DFT results

MACE-MPA-0 (machine-learned potential) run on Rh-Pt-Al compound Rh3PtAl4 in P4/mmm finished: E_form = -1.05 eV atom⁻¹
r2SCAN+rVV10 run on RbCeMnSe3 in Cmcm finished: E_form = -1.65 eV atom⁻¹
r2SCAN run on Hf-Co-In-Sn compound Hf4Co2In4Sn in P2/m finished: E_form = -0.34 eV atom⁻¹
r2SCAN+rVV10 run on Rb2Bi2PaS6 in C2/m finished: E_form = -1.20 eV atom⁻¹